C₁₄H₁₄S₂ in P2₁, no. 4 by r2SCAN+rVV10 => elastic modulus c46 1.9 GPa
Ti2Rh9Ir in P4/mmm by DFT-r2SCAN => elastic modulus c11 420 GPa, elastic modulus c12 197 GPa, elastic modulus c13 190 GPa, elastic modulus c33 418 GPa, elastic modulus c44 187 GPa, elastic modulus c66 186 GPa
Hf₅Sn₂C₃ in R3̄m, no. 166 by DFT-r2SCAN => elastic modulus c11 313 GPa, elastic modulus c12 84.3 GPa, elastic modulus c13 88.8 GPa, elastic modulus c33 305 GPa, elastic modulus c44 111 GPa, elastic modulus c14 -1.0 GPa
Y₄Ir₃Ge in Pmm2, no. 25 by DFT-r2SCAN => elastic modulus c44 53.8 GPa, elastic modulus c55 39.7 GPa, elastic modulus c66 49.7 GPa